Calculated properties

Formula & Symmetry & Case & Theory & Remark & Result \\
\hline
Sc$_2$Pt$_3$Cu$_3$ & No. 47 & - & DFT-r2SCAN & - & scandium 3d density of states at the Fermi energy per eV per scandium atom 0.44; platinum 5d density of states at the Fermi energy per eV per platinum atom 0.19; copper 3d density of states at the Fermi energy per eV per copper atom 0.17 \\
HgBeSe$_2$ & No. 115 & - & DFT-r2SCAN & - & stiffness coefficient c$_{11}$ 101 GPa; stiffness coefficient c$_{12}$ 30.3 GPa; stiffness coefficient c$_{13}$ 52.3 GPa; stiffness coefficient c$_{33}$ 98.6 GPa; stiffness coefficient c$_{44}$ 32.3 GPa; stiffness coefficient c$_{66}$ 17.3 GPa \\
CuAl$_2$AsSe$_2$ & No. 119 & - & r²SCAN + spin-orbit coupling & - & r²SCAN energy gap with spin-orbit interaction 1.12 eV \\
Hf$_4$CN$_3$ & No. 166 & - & DFT-r2SCAN & - & bulk elastic modulus 271 GPa \\
AlB2-type ZrB$_2$ & - & dilute Si solute & DFT-r2SCAN & it replaces B & E$_{sol}$ at the solubility limit 1.58 eV; solute relaxation volume 8.7 Å³ per solute atom; strongest impurity–vacancy binding energy (vacancy on a neighbouring site) 1.35 eV \\
rutile SnO2 & P42/mnm & interstitial N & DD-RSH-CAM & further charges may be stable & trap level E$_t$ − E$_v$ (3+/2+) 1.89 eV; trap depth E$_c$ − E$_t$ (3+/2+) 2.25 eV; trap level E$_t$ − E$_v$ (2+/+) 2.55 eV; trap depth E$_c$ − E$_t$ (2+/+) 1.60 eV; trap level E$_t$ − E$_v$ (+/0) 3.04 eV; donor ionization energy (+/0) 1.10 eV \\
Zn$_4$HfN$_4$ & No. 199 & - & DFT-r2SCAN & - & average volume per atom 12.5 Å^3/atom \\
Th$_3$SeS$_2$ & No. 139 & - & DFT-r2SCAN & - & density 9.52 g cm⁻³; ΔE vs. competing phases 19 meV atom⁻¹; E$_{coh}$ 6.30 eV per atom; total density of states (TDOS) at E$_F$ 0.64 per eV per atom \\